Calculated properties

We ran r2SCAN on Cu2In5Sc4 (P2/m) and found that its field gradient Vzz (Cu) is -3.66 ×10²¹ V/m², its field gradient's asymmetry (Cu) is 0.32, its quadrupole coupling size (Cu) is 19.5 MHz and its highest NQR line (Cu) is 9.91 MHz. When InIrSm (P-62m) is calculated with r2SCAN, the shear modulus is 37.5 GPa, the Young's modulus is 101 GPa, the Poisson ratio is 0.35, the density is 11.6 g/cm³, the hydrostatic bulk modulus is 115 GPa and the universal anisotropy index is 0.23. When a vacancy on the tellurium sublattice (V_{Te}) in Cs2Te2 (Pbam) is calculated with r2SCAN+rVV10 with HSE06 band edges, the zero phonon line (hole capture at charge -1) is 1.41 eV. We ran PET-OMAD-S (machine-learned potential) on Pb2Zn3S5 (R3m) (at 6 GPa) and found that its volume is 22 Å³/atom. When CoGe2MnY (I-4m2) is calculated with r2SCAN, the shear modulus is 70.6 GPa, the Young's modulus is 172 GPa, the Poisson ratio is 0.22, the density is 6.89 g/cm³, the hydrostatic bulk modulus is 100 GPa and the universal anisotropy index is 0.08. When a substitutional magnesium impurity at the indium site (Mg_{In}) in orthorhombic AgInS2 (in the growth that favours it most) is calculated with r2SCAN with HSE06 band edges, the formation energy with Fermi level at valence band top (charge +1) is 1.06 eV, the formation energy with Fermi level at valence band top (charge 0) is 1.14 eV and the formation energy with Fermi level at valence band top (charge -1) is 1.25 eV. We ran r2SCAN on Au2InLa5 (I4/mcm) and found that its mean Bader basin volume (La) is 27.7 Å³, its mean Bader basin volume (Au) is 34.0 Å³ and its mean Bader basin volume (In) is 43.0 Å³. We ran r2SCAN+rVV10 with HSE06 band edges on a substitutional nitrogen impurity at the selenium site (N_{Se}) in GeK4Se4 (P-43n) (site 8e at 0.4 0.4 0.4, in the growth that favours it most) and found that its formation energy with Fermi level in mid gap is 3.27 eV.